Simulation summary

Hf6TiMoC6N2 (#44)
functional: PBEsol
unit cell volume: 366.5 Å³
number of formula units Z: 2

beta-MoGe2 (I4/mmm)
functional: r²SCAN
volume of the conventional unit cell (6 atoms): 90.29 Å³
volume per atom: 15.05 Å³